Pnma MoO3(100) on P-421m BaS3(100) by r²SCAN+rVV10 => W_sep 0.346 J/m^2, shortest film–substrate distance 2.65 Å, interface dipole Δ 0.892 eV
ordered Mg₀.₅Cd₀.₂₅Hg₀.₂₅S₀.₅Se₀.₅ in Pmm2, +3% biaxial strain in the (010) plane, other dimensions held by PBEsol (remark: doubtful) => average ε∞ 6.402, n∞ (orientational average) 2.530
As₂Ga₂O₇Ra in R32 by r2SCAN => E_hull 0.0 meV per atom, cohesion energy 4.74 eV atom⁻¹, ρ 4.87 g/cm³, formation enthalpy with spin-orbit coupling -2.004 eV atom⁻¹
AgCdCuS₄Si in I4̄ by r2SCAN => atomic volume 20.6 Å3/atom
ordered RbMg₀.₅Zn₀.₅F₃ in Fm3̄m by WC => lowest optical-branch frequency at the BZ center (negative for an imaginary mode) 108.5 cm^-1
AuLaSb₂ in P4/nmm, (001) slab, terminated by half a layer of Sb, with La beneath by r²SCAN+rVV10 => workfunction 4.89 eV
BeHg₃S₄ in I4̄2m by HSE06+SOC => intrinsic a-axis thermopower at 900 K -545 μV/K, intrinsic c-axis thermopower at 900 K -464 μV/K
CdZnTe (Cd fraction 0.371) in F4̄3m, random mixed crystal by r²SCAN+rVV10 => formation enthalpy -0.52 eV atom⁻¹
PTe in I4/mmm by HSE06 => lowest optical-branch frequency at the BZ center (negative for an imaginary mode) -127.2 cm^-1
TlI-type SSn, +1.6% uniaxial strain along [010], other dimensions held by SCAN => median energy of optical transitions 2.831 eV
I₆MgPa in C2/m by r²SCAN+rVV10 => total magnetic moment per atom 0.12 μB per atom
orthorhombic SiSr₂ by r2SCAN => directionally averaged hole effective mass (harmonic mean) 0.360 m_0